{"compound": "trigonal Ca2SrN2", "space_group": "P-3m1", "system": "holes in the valence band", "method": "HSE06 + spin-orbit coupling", "Seebeck coefficient at 600 K and a carrier concentration of 1e+18 cm⁻³ [uV/K]": 763, "Seebeck coefficient at 600 K and a carrier concentration of 1e+19 cm⁻³ [uV/K]": 565, "Seebeck coefficient at 600 K and a carrier concentration of 1e+20 cm⁻³ [uV/K]": 368, "Seebeck coefficient at 600 K and a carrier concentration of 1e+21 cm⁻³ [uV/K]": 183}
{"compound": "triclinic C12As4N12BrF31 (012) surface", "space_group": "P1", "method": "r2SCAN+rVV10", "E_surf [J m-2]": 0.10}
{"compound": "rhombohedral ScYN2", "space_group": "R-3m", "method": "PBEsol", "energy per atom referenced to the C2 atomic arrangement [meV atom⁻¹]": -8.614}
{"compound": "largely disordered RuY on amorphous ZrO2 with 4.5 O/nm² between them", "method": "r2SCAN", "remark": "a learned potential made the glass; this method failed its lab check", "gate electrode EWF [eV]": 3.471}